Computed values

Calculations on Co2IrPd2 (I4/mmm) (u: 6.8, double counting: fixed, kelvin: 600) with PBEsol+DMFT at 600 K with U = 6.8 eV and a fixed double counting yield a proportion of states on the magnetic ions at the poorer edge of the DMFT band gap, defined as 0 if the gap is absent or set by a broad band of 0.0 %.

Calculations on Mg2AlCr3O8 (R-3m) (double counting: following, kelvin: 600) with PBEsol+DMFT at 600 K yield a proportion of states on the magnetic ions at the poorer edge of the DMFT band gap, defined as 0 if the gap is absent or set by a broad band of 82 % and a mean long-time local moment on chromium in dynamical mean-field theory of 2.9 μB.

With PBEsol+DMFT at 600 K, we obtain for Li2Mg4NiMnO8 (C2/m) (double counting: following, kelvin: 600) a proportion of states on the magnetic ions at the poorer edge of the DMFT band gap, defined as 0 if the gap is absent or set by a broad band of 23 %.

Calculations on MnB4 (Immm) (double counting: fixed, kelvin: 600) with PBEsol+DMFT at 600 K with a fixed double counting yield a proportion of states on the magnetic ions at the poorer edge of the DMFT band gap, defined as 0 if the gap is absent or set by a broad band of 0.0 % and a mean long-time local moment on manganese in dynamical mean-field theory of 0.5 μB.

With PBEsol+DMFT at 600 K with a fixed double counting, we obtain for Co3RuS8 (R-3) a proportion of states on the magnetic ions at the poorer edge of the DMFT band gap, defined as 0 if the gap is absent or set by a broad band of 0.0 % and a mean long-time local moment on cobalt in dynamical mean-field theory of 0.9 μB.

With PBEsol+DMFT at 600 K, we obtain for MnSe (P4/nmm) (double counting: following, kelvin: 600) a proportion of states on the magnetic ions at the poorer edge of the DMFT band gap, defined as 0 if the gap is absent or set by a broad band of 0.0 %.

Calculations on PdO2 (P42/mnm) (double counting: following, kelvin: 600) with PBEsol+DMFT at 600 K yield a proportion of states on the magnetic ions at the poorer edge of the DMFT band gap, defined as 0 if the gap is absent or set by a broad band of 0.0 %.

Calculations on Co5Pt4H (I-4m2) (u: 7.0, double counting: fixed, kelvin: 600) with PBEsol+DMFT at 600 K with U = 7 eV and a fixed double counting yield a proportion of states on the magnetic ions at the poorer edge of the DMFT band gap, defined as 0 if the gap is absent or set by a broad band of 0.0 %.

With PBEsol+DMFT at 600 K, we obtain for CaAcV2O6 (Imm2) (double counting: following, kelvin: 600) a proportion of states on the magnetic ions at the poorer edge of the DMFT band gap, defined as 0 if the gap is absent or set by a broad band of 0.0 %.

With PBEsol+DMFT at 600 K with a fixed double counting, we obtain for CaCu3Ru4O12 (Im-3) (double counting: fixed, kelvin: 600) a proportion of states on the magnetic ions at the poorer edge of the DMFT band gap, defined as 0 if the gap is absent or set by a broad band of 0.0 %.

With PBEsol+DMFT at 600 K, we obtain for VReF6 (P4/mmm) (double counting: following, kelvin: 600) a proportion of states on the magnetic ions at the poorer edge of the DMFT band gap, defined as 0 if the gap is absent or set by a broad band of 0.0 %.

With PBEsol+DMFT at 600 K, we obtain for MnB2O4 (I-4) (double counting: following, kelvin: 600) a proportion of states on the magnetic ions at the poorer edge of the DMFT band gap, defined as 0 if the gap is absent or set by a broad band of 56 % and a mean long-time local moment on manganese in dynamical mean-field theory of 4.9 μB.

With PBEsol+DMFT at 600 K, we obtain for Ba2TiVO6 (P4/mmm) (double counting: following, kelvin: 600) a proportion of states on the magnetic ions at the poorer edge of the DMFT band gap, defined as 0 if the gap is absent or set by a broad band of 0.0 %.

With PBEsol+DMFT at 600 K with a fixed double counting, we obtain for Mn2CoCuSb2 (P-4m2) (double counting: fixed, kelvin: 600) a proportion of states on the magnetic ions at the poorer edge of the DMFT band gap, defined as 0 if the gap is absent or set by a broad band of 0.0 %.

With PBEsol+DMFT at 600 K with a fixed double counting, we obtain for Mn3Ir5P (P4/nmm) (double counting: fixed, kelvin: 600) a proportion of states on the magnetic ions at the poorer edge of the DMFT band gap, defined as 0 if the gap is absent or set by a broad band of 0.0 %.

Calculations on Sr2CrRuO6 (I4/m) (double counting: following, kelvin: 600) with PBEsol+DMFT at 600 K yield a proportion of states on the magnetic ions at the poorer edge of the DMFT band gap, defined as 0 if the gap is absent or set by a broad band of 33 %.

With PBEsol+DMFT at 600 K with a fixed double counting, we obtain for Co7Al (Im-3m) (double counting: fixed, kelvin: 600) a proportion of states on the magnetic ions at the poorer edge of the DMFT band gap, defined as 0 if the gap is absent or set by a broad band of 0.0 %.

Calculations on CrFe2As (Cmcm) (double counting: fixed, kelvin: 600) with PBEsol+DMFT at 600 K with a fixed double counting yield a proportion of states on the magnetic ions at the poorer edge of the DMFT band gap, defined as 0 if the gap is absent or set by a broad band of 0.0 %.

Calculations on LaCo2B2 (I4/mmm) (double counting: fixed, kelvin: 600) with PBEsol+DMFT at 600 K with a fixed double counting yield a proportion of states on the magnetic ions at the poorer edge of the DMFT band gap, defined as 0 if the gap is absent or set by a broad band of 0.0 %.

With PBEsol+DMFT at 600 K with U = 3.6 eV, we obtain for CsNbI3 (P63/mmc) (u: 3.6, double counting: following, kelvin: 600) a proportion of states on the magnetic ions at the poorer edge of the DMFT band gap, defined as 0 if the gap is absent or set by a broad band of 0.0 %.

With PBEsol+DMFT at 600 K, we obtain for Li6Mn2O5 (Immm) (double counting: following, kelvin: 600) a proportion of states on the magnetic ions at the poorer edge of the DMFT band gap, defined as 0 if the gap is absent or set by a broad band of 0.0 %.

With PBEsol+DMFT at 600 K, we obtain for KCr4O8 (I4/m) (double counting: following, kelvin: 600) a proportion of states on the magnetic ions at the poorer edge of the DMFT band gap, defined as 0 if the gap is absent or set by a broad band of 0.0 %.

With PBEsol+DMFT at 600 K with U = 6.7 eV and a fixed double counting, we obtain for Ni4Zn (I4/m) (u: 6.7, double counting: fixed, kelvin: 600) a proportion of states on the magnetic ions at the poorer edge of the DMFT band gap, defined as 0 if the gap is absent or set by a broad band of 0.0 %.

Calculations on MnV2O5 (Cmcm) (double counting: following, kelvin: 600) with PBEsol+DMFT at 600 K yield a proportion of states on the magnetic ions at the poorer edge of the DMFT band gap, defined as 0 if the gap is absent or set by a broad band of 82 %.

Calculations on cubic SrVO3 (Pm-3m) (u: 12.0, j: 1.28, double counting: following, kelvin: 1200) with PBEsol+DMFT at 1200 K with U = 12 eV and J = 1.28 eV yield a proportion of states on the magnetic ions at the poorer edge of the DMFT band gap, defined as 0 if the gap is absent or set by a broad band of 0.0 %.

With PBEsol+DMFT at 1200 K, we obtain for Y2TcO4 (Cmce) (double counting: following, kelvin: 1200) a proportion of states on the magnetic ions at the poorer edge of the DMFT band gap, defined as 0 if the gap is absent or set by a broad band of 0.0 %.

Calculations on SmFeC2 (Amm2) (double counting: fixed, kelvin: 600) with PBEsol+DMFT at 600 K with a fixed double counting (remark: 4f levels left out) yield a proportion of states on the magnetic ions at the poorer edge of the DMFT band gap, defined as 0 if the gap is absent or set by a broad band of 0.0 %.

Calculations on CsV2HS2 (P4/mmm) (double counting: following, kelvin: 600) with PBEsol+DMFT at 600 K yield a proportion of states on the magnetic ions at the poorer edge of the DMFT band gap, defined as 0 if the gap is absent or set by a broad band of 0.0 %.

With PBEsol+DMFT at 600 K, we obtain for CaCoSi2O6 pyroxene (double counting: following, kelvin: 600) a proportion of states on the magnetic ions at the poorer edge of the DMFT band gap, defined as 0 if the gap is absent or set by a broad band of 80 % and a mean long-time local moment on cobalt in dynamical mean-field theory of 2.9 μB.

Calculations on CoFeF6 (P21/c) (double counting: following, kelvin: 600) with PBEsol+DMFT at 600 K yield a proportion of states on the magnetic ions at the poorer edge of the DMFT band gap, defined as 0 if the gap is absent or set by a broad band of 64 %.

Calculations on KCo2Se2 (I4/mmm) (double counting: fixed, kelvin: 600) with PBEsol+DMFT at 600 K with a fixed double counting yield a proportion of states on the magnetic ions at the poorer edge of the DMFT band gap, defined as 0 if the gap is absent or set by a broad band of 0.0 % and a mean long-time local moment on cobalt in dynamical mean-field theory of 1.7 μB.

Calculations on layered perovskite Sr2MoO4 (j: 0.26, double counting: following, kelvin: 600) with PBEsol+DMFT at 600 K with J = 0.26 eV yield a proportion of states on the magnetic ions at the poorer edge of the DMFT band gap, defined as 0 if the gap is absent or set by a broad band of 0.0 %.